Computed values

AlBP2 (space group P-4m2) | r2SCAN meta-GGA | conventional cell volume 63.36 Å³ | number of formula units Z 1
Li2MgCdP2 (space group P-4m2, no. 115) | r2SCAN+rVV10 | conventional cell volume 109.1 Å³ | number of formula units Z 1 | volume per atom 18.19 Å³